Computed values

formula & space group & case & functional & result \\
\hline
Sr2V0.875Ti0.125O4 & I4/mmm & random substitutional alloy & r²SCAN+U & mean absolute spin magnetic moment within V atomic spheres 0.77 μ_B \\
Ge0.733Cr0.267Te & R3m & random substitutional alloy & r²SCAN+rVV10 & mean absolute spin magnetic moment within Cr atomic spheres 3.78 μ_B; mean absolute spin magnetic moment within Te atomic spheres 0.07 μ_B \\
In0.875Mo0.125P & F-43m & random substitutional alloy & r²SCAN+rVV10 & mean absolute spin magnetic moment within Mo atomic spheres 0.99 μ_B \\